DFT results

- Pmc21 AlInN2(010) [wurtzite (10-10)] on P21/c BaO2H2(001), fit 2: r²SCAN+rVV10 ideal work of separation 1.42 J m-2, closest atomic contact across the interface 1.74 Å, interface dipole barrier 2.75 eV
- TiN(100)/Ba$_3$P$_{14}$(011): r²SCAN+rVV10 (remark: this method failed a lab check: work of separation) ideal work of separation 0.303 J m-2
- cubic CuI(100)/BaZnOS(010): r²SCAN+rVV10 ideal work of separation 0.379 J m-2, closest atomic contact across the interface 2.22 Å, interface dipole barrier 1.27 eV
- hexagonal BN(0001)/BaAl$_2$O$_4$(0001): r²SCAN+rVV10 ideal work of separation 0.45 J m-2, closest atomic contact across the interface 2.24 Å, interface dipole barrier -0.74 eV
- ZrMo$_2$(111)/Te$_2$O$_5$(001): r²SCAN+rVV10 (remark: this method failed a lab check: work of separation) ideal work of separation 3.97 J m-2
- Ti$_2$GaN(0001)/Fe(110), coincidence cell 3: r²SCAN+rVV10 ideal work of separation 5.21 J m-2, closest atomic contact across the interface 2.46 Å, contact potential difference -0.148 eV
- Pmmn CuTe(001) on Im-3m W(100): r²SCAN+rVV10 ideal work of separation 2.29 J m-2, closest atomic contact across the interface 2.76 Å, contact potential difference 0.381 eV
- SrBi$_2$Ta$_2$O$_9$(110)/hexagonal MoS$_2$(0001): r²SCAN+rVV10 ideal work of separation 0.326 J m-2, closest atomic contact across the interface 2.79 Å, interface dipole barrier 0.160 eV
- NaBr(100)/RbTmO$_2$(0001): r²SCAN+rVV10 ideal work of separation 0.122 J m-2, closest atomic contact across the interface 3.90 Å, interface dipole barrier 0.217 eV
- NbTe$_2$(20-1)/LiZn(111): r²SCAN+rVV10 ideal work of separation 1.02 J m-2, closest atomic contact across the interface 2.63 Å, contact potential difference 2.04 eV
- SnF$_4$(001)/Ga$_2$AsP(001) [zincblende (100)]: r²SCAN+rVV10 ideal work of separation 0.566 J m-2, closest atomic contact across the interface 2.08 Å, interface dipole barrier 1.77 eV
- BaAg$_5$(0001)/Rh$_2$P(111): r²SCAN+rVV10 ideal work of separation 2.02 J m-2, closest atomic contact across the interface 2.61 Å, contact potential difference -0.625 eV
- Lu(0001)/SiC(110) [F-43m]: r²SCAN+rVV10 (remark: this method failed a lab check: work of separation) ideal work of separation 4.07 J m-2
- Ag$_2$SeO$_4$(001)/TiS$_2$(0001): r²SCAN+rVV10 ideal work of separation 0.397 J m-2, closest atomic contact across the interface 2.78 Å
- InSe(0001) [P6$_3$/mmc]/Ca$_4$Bi$_2$O(001): r²SCAN+rVV10 ideal work of separation 0.35 J m-2, closest atomic contact across the interface 3.34 Å, interface dipole barrier 0.37 eV
- Pm-3m LaAlO3(100) on P4/nmm SnO(001): r²SCAN+rVV10 ideal work of separation 0.69 J m-2, closest atomic contact across the interface 2.11 Å, interface dipole barrier -1.40 eV
- film of Sn(100) on MoSi-terminated Mo$_3$Si(001): r²SCAN+rVV10 ideal work of separation 1.96 J m-2, effective work of adhesion min(W$_{sep}$, 2γ_metal) 1.19 J m-2, contact angle θ 0 degrees, interface spacing 2.39 Å
- RuAl(110)/tetragonal MoO$_2$(100), coincidence cell 3: r²SCAN+rVV10 ideal work of separation 2.35 J m-2, closest atomic contact across the interface 1.87 Å, contact potential difference -1.51 eV
- GaPO$_4$(0001)/K$_2$SiF$_6$(111): r²SCAN+rVV10 ideal work of separation 0.360 J m-2, closest atomic contact across the interface 1.76 Å, interface dipole barrier 1.46 eV
- CuS$_2$(100)/Gd$_2$BiO$_2$(001): r²SCAN+rVV10 ideal work of separation 2.91 J m-2, closest atomic contact across the interface 2.73 Å, contact potential difference 1.36 eV
- film of Cr(110) on TiO2-terminated SrTiO$_3$(001): r²SCAN+rVV10 (remark: this method failed a lab check: a work of adhesion's change between two substrates) ideal work of separation 1.91 J m-2, effective work of adhesion min(W$_{sep}$, 2γ_metal) 1.91 J m-2, contact angle θ 113 degrees
- film of Co(0001) on CaZrO$_3$(001): r²SCAN+rVV10 (remark: this method failed a lab check: a work of adhesion's change between two substrates) ideal work of separation 1.41 J m-2, effective work of adhesion min(W$_{sep}$, 2γ_metal) 1.41 J m-2, contact angle θ 117 degrees
- Bi(01-12)/Co$_2$Si(001): r²SCAN+rVV10 ideal work of separation 1.89 J m-2, closest atomic contact across the interface 2.53 Å, contact potential difference -0.71 eV
- NiSi$_2$(110)/La$_2$Si$_2$O$_7$(011): r²SCAN+rVV10 (remark: this method failed a lab check: work of separation) ideal work of separation 0.652 J m-2